First-principles data

When ZnSn2CdO4 in Pm, monoclinic is calculated with r²SCAN, the unit cell volume (8 atoms) is 123.7 Å³ and the volume per atom is 15.46 Å³.
When FeCuLi2O4 in I-4m2, tetragonal is calculated with r2SCAN+U, the unit cell volume (16 atoms) is 138.4 Å³ and the volume per atom is 8.650 Å³.